First-principles data

When NaCl-type CaSe (300 K) is calculated with r2SCAN+rVV10, the phonon frequency below which 50% of the heat is carried for a grain size of 100 nm is 103 cm-1 and the phonon frequency below which 90% of the heat is carried for a grain size of 100 nm is 147 cm-1.

When LiMgGa10O16 (C2221) is calculated with PBEsol, the G is 78 GPa and the tensile modulus is 206 GPa.

When monoclinic PbNpO2(TeO3)2 (#12) is calculated with HSE06, the calculated band gap is 3.02 eV.

We ran r2SCAN+rVV10 with HSE06 band edges on N on Se's site in Cu2HgSiTe2Se2 (C2) and found that its E(-/0) - E_VBM is 0.02 eV and its E_CBM - E(-/0) is 0.81 eV.